Computed values

According to r2SCAN+rVV10, glassy Ge30Sb10Se60 (remark: a learned potential made the glass; this method failed its lab check; its conductivities tend to be low) has an Allen–Feldman κ at 100 K of 0.151 W/m-K, an Allen–Feldman κ at 150 K of 0.161 W/m-K, an Allen–Feldman κ at 200 K of 0.166 W/m-K, an Allen–Feldman κ at 250 K of 0.168 W/m-K, an Allen–Feldman κ at 400 K of 0.170 W/m-K and an Allen–Feldman κ at 500 K of 0.171 W/m-K. According to r2SCAN+rVV10, glassy Ge28Sb17Se55 (remark: a learned potential made the glass; this method failed its lab check; its conductivities tend to be low) has an Allen–Feldman κ at 100 K of 0.151 W/m-K, an Allen–Feldman κ at 150 K of 0.160 W/m-K, an Allen–Feldman κ at 200 K of 0.165 W/m-K, an Allen–Feldman κ at 250 K of 0.167 W/m-K, an Allen–Feldman κ at 400 K of 0.169 W/m-K and an Allen–Feldman κ at 500 K of 0.169 W/m-K. According to r2SCAN+rVV10, glassy 65.8SnO2–26.8Ga2O3–7.4In2O3 (mol%) (remark: a learned potential made the glass; this method failed its lab check; its conductivities tend to be low) has an Allen–Feldman κ at 100 K of 0.443 W/m-K, an Allen–Feldman κ at 150 K of 0.598 W/m-K, an Allen–Feldman κ at 200 K of 0.705 W/m-K, an Allen–Feldman κ at 250 K of 0.780 W/m-K, an Allen–Feldman κ at 400 K of 0.898 W/m-K and an Allen–Feldman κ at 500 K of 0.934 W/m-K. According to r2SCAN+rVV10, glassy 78ZrO2–22Ta2O5 (mol%) (remark: a learned potential made the glass; this method failed its lab check; its conductivities tend to be low) has an Allen–Feldman κ at 600 K of 1.05 W/m-K. According to r2SCAN+rVV10, glassy Ge9Se91 (remark: a learned potential made the glass; this method failed its lab check; its conductivities tend to be low) has an Allen–Feldman κ at 100 K of 0.118 W/m-K, an Allen–Feldman κ at 150 K of 0.124 W/m-K, an Allen–Feldman κ at 200 K of 0.126 W/m-K, an Allen–Feldman κ at 250 K of 0.127 W/m-K, an Allen–Feldman κ at 400 K of 0.128 W/m-K and an Allen–Feldman κ at 500 K of 0.129 W/m-K. At the r2SCAN+rVV10 level, amorphous As6Se94 (remark: a learned potential made the glass; this method failed its lab check; its conductivities tend to be low) shows an Allen–Feldman κ at 100 K of 0.126 W/m-K, an Allen–Feldman κ at 150 K of 0.132 W/m-K, an Allen–Feldman κ at 200 K of 0.134 W/m-K, an Allen–Feldman κ at 250 K of 0.136 W/m-K, an Allen–Feldman κ at 400 K of 0.137 W/m-K and an Allen–Feldman κ at 500 K of 0.137 W/m-K. At the r2SCAN+rVV10 level, glassy 52.9SiO2–25.7Al2O3–21.3Y2O3 (mol%) (remark: a learned potential made the glass; this method failed its lab check; its conductivities tend to be low) shows an Allen–Feldman κ at 600 K of 1.06 W/m-K. At the r2SCAN+rVV10 level, amorphous Ge49In20Se31 (remark: a learned potential made the glass; this method failed its lab check; its conductivities tend to be low) shows an Allen–Feldman κ at 600 K of 0.248 W/m-K. According to r2SCAN+rVV10, glassy 84TiO2–8PbO–8WO3 (mol%) (remark: a learned potential made the glass; this method failed its lab check; its conductivities tend to be low) has an Allen–Feldman κ at 100 K of 0.442 W/m-K, an Allen–Feldman κ at 150 K of 0.646 W/m-K, an Allen–Feldman κ at 200 K of 0.796 W/m-K, an Allen–Feldman κ at 250 K of 0.904 W/m-K, an Allen–Feldman κ at 400 K of 1.08 W/m-K and an Allen–Feldman κ at 500 K of 1.14 W/m-K. According to r2SCAN+rVV10, glassy Si0.42Al0.23Zr0.23Sr0.12O0.81N0.637 (remark: a learned potential made the glass; this method failed its lab check; its conductivities tend to be low) has an Allen–Feldman κ at 100 K of 0.394 W/m-K, an Allen–Feldman κ at 150 K of 0.565 W/m-K, an Allen–Feldman κ at 200 K of 0.691 W/m-K, an Allen–Feldman κ at 250 K of 0.784 W/m-K, an Allen–Feldman κ at 400 K of 0.946 W/m-K and an Allen–Feldman κ at 500 K of 1.00 W/m-K. At the r2SCAN+rVV10 level, glassy 42.6Ta2O5–21.3Sc2O3–27.9HfO2–8.2SiO2 (mol%) (remark: a learned potential made the glass; this method failed its lab check; its conductivities tend to be low) shows an Allen–Feldman κ at 100 K of 0.381 W/m-K, an Allen–Feldman κ at 150 K of 0.531 W/m-K, an Allen–Feldman κ at 200 K of 0.643 W/m-K, an Allen–Feldman κ at 250 K of 0.726 W/m-K, an Allen–Feldman κ at 400 K of 0.864 W/m-K and an Allen–Feldman κ at 500 K of 0.909 W/m-K. At the r2SCAN+rVV10 level, glassy Si36N28C20H16 (2.019 g/cm3) (remark: a learned potential made the glass; this method failed its lab check; its conductivities tend to be low) shows an Allen–Feldman κ at 600 K of 0.949 W/m-K. According to r2SCAN+rVV10, amorphous Si77Ca23 oxynitride with 18% N (remark: a learned potential made the glass; this method failed its lab check; its conductivities tend to be low) has an Allen–Feldman κ at 100 K of 0.427 W/m-K, an Allen–Feldman κ at 150 K of 0.602 W/m-K, an Allen–Feldman κ at 200 K of 0.723 W/m-K, an Allen–Feldman κ at 250 K of 0.811 W/m-K, an Allen–Feldman κ at 400 K of 0.964 W/m-K and an Allen–Feldman κ at 500 K of 1.02 W/m-K. According to r2SCAN+rVV10, glassy Si73N27 (2.443 g/cm3) (remark: a learned potential made the glass; this method failed its lab check; its conductivities tend to be low) has an Allen–Feldman κ at 100 K of 0.426 W/m-K, an Allen–Feldman κ at 150 K of 0.595 W/m-K, an Allen–Feldman κ at 200 K of 0.700 W/m-K, an Allen–Feldman κ at 250 K of 0.766 W/m-K, an Allen–Feldman κ at 400 K of 0.858 W/m-K and an Allen–Feldman κ at 500 K of 0.884 W/m-K. At the r2SCAN+rVV10 level, glassy Si65N18C17 (2.502 g/cm3) (remark: a learned potential made the glass; this method failed its lab check; its conductivities tend to be low) shows an Allen–Feldman κ at 100 K of 0.427 W/m-K, an Allen–Feldman κ at 150 K of 0.619 W/m-K, an Allen–Feldman κ at 200 K of 0.741 W/m-K, an Allen–Feldman κ at 250 K of 0.819 W/m-K, an Allen–Feldman κ at 400 K of 0.930 W/m-K and an Allen–Feldman κ at 500 K of 0.963 W/m-K. At the r2SCAN+rVV10 level, glassy C66B34 (2.006 g/cm3) (remark: a learned potential made the glass; this method failed its lab check; its conductivities tend to be low) shows an Allen–Feldman κ at 600 K of 2.35 W/m-K.